First-principles data

Compound	Space group	Functional	Result
calcium nickel phosphide Ca₂Ni₃P₄	P4̄m2	r2SCAN	E above hull 22 meV atom⁻¹; cohesive energy Ec 4.43 eV atom⁻¹; DOS(EF) 0.45 per eV per atom; unenhanced Sommerfeld coefficient γ 9.45 mJ/(mol K²); calculated density 4.58 g/cc
ordered Hf₀.₅Zr₁.₅CSe	P3m1	r2SCAN	E above hull 0.0 meV atom⁻¹; cohesive energy Ec 6.84 eV atom⁻¹; DOS(EF) 0.17 per eV per atom; unenhanced Sommerfeld coefficient γ 1.60 mJ/(mol K²); calculated density 8.06 g/cc; formation energy with SOC -1.369 eV atom⁻¹